DFT results

gadolinium oxide in P4̄m2 by r²SCAN => cell volume V 81.53 Å³, number of atoms in the cell 5
Ca3CdZnAs2S2 in P2/m by r2SCAN+rVV10 => cell volume V (18 atoms) 406.8 Å³
Hf3TaWSi3N in P-6c2 by r²SCAN => cell volume V (18 atoms) 270.2 Å³
LaNi2Si in R-3m by GGA-PBEsol => cell volume V (hexagonal axes, Z = 3) 203.1 Å³
Fe₂NiPd in Pmma by r²SCAN => cell volume V 99.60 Å³, number of formula units Z 2, volume per atom 12.45 Å³
cubic CsPbBr3 in Pm-3m by SCAN0 => cell volume V 205.4 Å³, number of formula units Z 1
LiCa3YMg3SeS7 in R3m by r²SCAN => cell volume V (hexagonal axes) 990.7 Å³, number of atoms in the cell 48
AlCTa₂ MAX phase by HSE12s+SOC => cell volume V 113.4 Å³, number of formula units Z 2, volume per atom 14.18 Å³
InGaAs2 in Pmn21 by PET-OMat-S (machine-learned potential) => cell volume V (8 atoms) 213.2 Å³
Zn4S2SeTe in P3m1 by SevenNet-0+D3(BJ) (machine-learned potential) => cell volume V 358.8 Å³, number of atoms in the cell 16
GeOs₂PY in I4mm by GGA-PBEsol => cell volume V 164.7 Å³, number of atoms in the cell 10
CuSbSeTe in R-3m by PET-OMat-S+D3(BJ) (machine-learned potential) => cell volume V (hexagonal axes, Z = 6) 593.7 Å³
CCo₂GaGd₂ in Immm by r²SCAN => cell volume V 206.8 Å³, number of formula units Z 2, volume per atom 17.23 Å³
AuIrSn₄ in P4/mmm by HSE => cell volume V (Z = 1) 138.1 Å³, volume per atom 23.02 Å³
CoFe₂NiPt₂ in P4mm by r²SCAN => cell volume V (Z = 1) 77.59 Å³
Lu2Ni2Sn in P4/mbm by GGA-PBEsol => cell volume V (Z = 2) 181.0 Å³
SrZnC2O6 in R-3 by PBEsol+D3 => cell volume V (hexagonal axes, 30 atoms) 340.7 Å³
PbSe₃Sn in Amm2 by MACE-MPA-0 (machine-learned potential) (remark: doubtful: it relaxed to a cell whose proportions differ from the given one's by over 8%) => cell volume V (10 atoms) 321.7 Å³, volume per atom 32.17 Å³
AsRh₂SbZr₂ in P4̄m2 by r²SCAN => cell volume V 118.7 Å³, number of formula units Z 1
Ba₂MgO₆Te in Fm3̄m by r²SCAN => cell volume V 538.8 Å³, number of formula units Z 4, volume per atom 13.47 Å³
CuPtTaZn in F4̄3m by r²SCAN => cell volume V (Z = 4) 234.4 Å³, volume per atom 14.65 Å³
HfMgPd₂ in Fm3̄m by r2SCAN-L => cell volume V 273.6 Å³, number of atoms in the cell 16
Sc3GaN4 in Pm-3m by GGA-PBE => cell volume V (8 atoms) 89.78 Å³, volume per atom 11.22 Å³
Ga₂SrZn₂ in I4/mmm by r²SCAN => cell volume V (Z = 2) 201.2 Å³